Computed values

formula  space group  functional  volume of the conventional unit cell [Å³]  number of formula units Z
PtZrSi  #62  optB88-vdW  201.2  4